Calculated properties

With r2SCAN, we obtain for TlCr$_{5}$Se$_{8}$ in C2/m, No. 12 a spin moment of Cr of 2.94 μB.